Crystal, Space group, System, Functional, Remark, Mean electron effective mass [electron masses], lab value
wurtzite gallium phosphide, #186, at 4 GPa, GLLB-SC, -, 0.32, "GaP (F-43m): electron mass = 0.25 m_e (n-type, cyclotron mass, B along [100], pulsed-field cyclotron resonance)"
Cs2Sb2STe3, P1, -, AK13, doubtful, 1.01, -
LaAl3AmO7, P21, -, DFT-r2SCAN, -, 0.58, -
InGa₃Al₄As₈, #160, -, DFT-HSE06, -, 0.09, -
K₅AgO₂Se, #123, -, WC, -, 0.49, -
Pb₆O(BO₃)₃F, #57, -, DFT-r2SCAN, -, 0.62, -
CdZnAl₄O₈, #216, -, DFT (LDA), -, 0.34, -
Cs₂N₂Br, #12, -, r²SCAN+rVV10, -, 3.00, -
Ag₂FeF₅, #71, -, r²SCAN+U, -, 16.00, -
C₁₂H₁₁NO₂, #2, -, r²SCAN+rVV10, -, 7.30, -
CsBiPdF₆, #8, -, DFT-r2SCAN, -, 1.30, -
InGa₃Al₂N₆, #8, -, PBEsol+D3, -, 0.18, -
C₈H₆N₂S₆, #14, at 0.5 GPa, r²SCAN+D3(BJ)-ATM, -, 0.71, -
RaCuScS₃, #63, -, DFT-r2SCAN, -, 0.70, -
LiVHP2O7, P-1, -, r²SCAN+U, -, 0.57, -
YScInN₃, #44, -, mBEEF, -, 0.45, -